Calculated properties

(10$\bar{1}$0) Ni$_6$Ge$_2$Si surface (space group P$\bar{6}$2m), film 16.7 angstroms in thickness
functional: DFT-HSE06
work function Φ: 4.87 eV

KFe(SO$_4$)$_2$·H$_2$O (space group P2$_1$/m)
functional: r2SCAN+U
vibrational free energy F$_{vib}$ at T = 50 K: 118 meV/atom
vibrational free energy F$_{vib}$ at T = 100 K: 116 meV/atom
vibrational free energy F$_{vib}$ at T = 200 K: 107 meV/atom
vibrational free energy F$_{vib}$ at T = 298 K: 91 meV/atom
vibrational free energy F$_{vib}$ at T = 600 K: 15 meV/atom
vibrational free energy F$_{vib}$ at T = 1000 K: -136 meV/atom

Li2PtS3 (space group P-31m)
functional: r2SCANh
magnetic moment per atom: 0.00 μB/atom

Cu4Mn3FeIn8O20 (space group P-6m2)
functional: r2SCAN+U
remark: the magnetic order is undecided
largest atomic magnetic moment: 3.79 Bohr magnetons
magnetic polarization J: 0.18 T
energy of the lowest non-ferromagnetic order relative to the ferromagnetic state: -115 meV per magnetic atom

ZnPd$_6$Mn (space group P4/mmm)
functional: DFT-r2SCAN
B$_0$: 166 GPa

In$_3$CuLu$_4$ (space group P4/mmm)
functional: DFT-r2SCAN
DOS within ~0.2 eV of E$_F$: 0.597 states/eV per atom

TlDySe2 (space group R-3m), interstitial Dy
functional: r2SCAN+rVV10 with HSE06 band edges
remark: 4f levels left out
ε(0/−) − E$_v$: 1.48 eV
E$_c$ − ε(0/−): 0.22 eV

ordered Sc$_{0.2}$In$_{0.8}$N (space group Cm)
functional: DFT-HSE06
formation energy: -0.28 eV atom⁻¹

antimony(III) oxide fluoride (space group Pnma)
functional: r2SCAN+rVV10 shifted to the HSE06 gap
zero-frequency electronic refractive index: 2.07
high-frequency dielectric constant: 4.30
RI at 589 nm: 2.13
optical birefringence (λ → ∞): 0.141
birefringence (λ = 589 nm): 0.146
Abbe value: 25

SnScAgS$_4$ (space group Imma), valence-band holes
functional: r2SCAN + spin-orbit coupling
remark: The undoped crystal's own electrons and holes change the coefficient by 10 μV/K or more up to 10¹⁹ per cm³ at 600 K and up to 10²⁰ at 900 K, and the second set's often at heavier doping and lower temperature too. Those values, of which some even have their sign reversed, hang on the gap, and on giving electrons and holes the same relaxation time. r2SCAN usually makes a gap too narrow. HSE06 gives these bands a gap of 0.92 eV
Seebeck coefficient S at T = 300 K and doping concentration 1e+18 cm⁻³: 550 μV K⁻¹
Seebeck coefficient S at T = 300 K and doping concentration 1e+19 cm⁻³: 355 μV K⁻¹
Seebeck coefficient S at T = 300 K and doping concentration 1e+20 cm⁻³: 177 μV K⁻¹
Seebeck coefficient S at T = 300 K and doping concentration 1e+21 cm⁻³: 74 μV K⁻¹

PrNi2 (space group Fd-3m)
functional: DFT-r2SCAN
orbital-resolved DOS at E$_F$ for Pr 5d (eV⁻¹ per Pr atom): 0.29
orbital-resolved DOS at E$_F$ for Ni 3d (eV⁻¹ per Ni atom): 0.34

ordered MgTe$_{0.8}$S$_{0.2}$ (space group I$\bar{4}$m2)
functional: r2SCAN+rVV10
vibrational free energy F$_{vib}$ at T = 50 K: 31 meV/atom
vibrational free energy F$_{vib}$ at T = 100 K: 26 meV/atom
vibrational free energy F$_{vib}$ at T = 298 K: -28 meV/atom
vibrational free energy F$_{vib}$ at T = 600 K: -169 meV/atom
vibrational free energy F$_{vib}$ at T = 1000 K: -415 meV/atom

Ti$_3$O$_3$N$_2$ (space group Cm)
functional: DFT-r2SCAN
elastic tensor component C$_{11}$: 326 GPa
elastic tensor component C$_{12}$: 159 GPa
elastic tensor component C$_{13}$: 94.9 GPa
elastic tensor component C$_{22}$: 375 GPa
elastic tensor component C$_{23}$: 146 GPa
elastic tensor component C$_{33}$: 354 GPa

cobalt(II) antimonate (space group P$\bar{3}$1m)
functional: r2SCAN+U
magnetic moment per atom: 0.00 μB/atom

zinc blende Ge$_{0.5}$Si$_{0.5}$ (space group F$\bar{4}$3m), Na at the Si position (Na$_\text{Si}$)
functional: r2SCAN with HSE06 band edges
E$_{rel}$ (h⁺ capture at q = -1): 0.22 eV
⟨ħω⟩ (h⁺ capture, initial q = -1): 19 meV
Huang–Rhys factor S (lower bound, hole capture, q = -1): 11.9

ReSnO$_4$Cl (space group Pmn2$_1$)
functional: r2SCAN+rVV10
mean atomic volume: 17.2 Å³ per atom

Na2SrThSe4 (space group P2/m)
functional: r2SCAN+rVV10 shifted to the HSE06 gap
calculated onset–gap separation (E$_{onset}$ − E$_{gap}$): 0.73 eV
lowest photon energy with direct absorption coefficient α$_{dir}$ ≥ 10 μm⁻¹: 3.64 eV
α$_{dir}$(589 nm): 0.00 per μm
maximum theoretical PV efficiency for a 0.5-micrometer-thick absorber (direct absorption only): 2.7 %

CuIrMg (space group Imma), 193Ir Mössbauer effect
functional: DFT-r2SCAN
Ir isomer shift δ (vs. Ir metal): 0.91 mm/s

MnNaKO$_2$ (space group Cccm)
functional: DFT-HSE06
high-frequency dielectric constant: 3.10
refraction index: 1.76
optical birefringence: 0.057
reflectivity below the band gap: 0.076
α$_{el}$: 7.60 Å³ per formula unit

Pt$_4$PdBa$_2$As$_3$ (space group P$\bar{4}$m2)
functional: DFT-r2SCAN
Ba 5p orbital occupancy per atom: 6.0
Ba 5p-band center vs. E$_F$ (occupied states): -13.06 eV
Pd 4d orbital occupancy per atom: 9.4
Pd 4d-band center vs. E$_F$ (occupied states): -2.37 eV
Pt 5d orbital occupancy per atom: 9.1
Pt 5d-band center vs. E$_F$ (occupied states): -3.26 eV

Sr8Rh3IrO16 (space group I-4)
functional: DFT-r2SCAN
orbital-resolved DOS at E$_F$ for Sr 4d (eV⁻¹ per Sr atom): 0.034
orbital-resolved DOS at E$_F$ for Rh 4d (eV⁻¹ per Rh atom): 1.08
orbital-resolved DOS at E$_F$ for Ir 5d (eV⁻¹ per Ir atom): 2.11
orbital-resolved DOS at E$_F$ for O 2p (eV⁻¹ per O atom): 0.21

Ga$_2$SbS$_4$ (space group I4/m)
functional: PET-OMAD-S (machine-learned potential)
min. optical phonon freq. at Γ (imag. as negative): -79.28 cm-1

monoclinic lanthanum dititanate
functional: DFT-r2SCAN
elastic tensor component C$_{11}$: 312 GPa
elastic tensor component C$_{12}$: 144 GPa
elastic tensor component C$_{13}$: 113 GPa
elastic tensor component C$_{22}$: 236 GPa
elastic tensor component C$_{23}$: 71.7 GPa
elastic tensor component C$_{33}$: 186 GPa

AgNi$_2$Sb (space group Fm$\bar{3}$m)
functional: DFT-r2SCAN
DOS within ~0.2 eV of E$_F$: 0.522 states/eV per atom
average Fermi velocity: 6.200 10⁵ m/s
Drude plasma energy ħω_p averaged over directions: 6.210 eV
direction-averaged ρλ: 8.259 10⁻¹⁶ Ω m²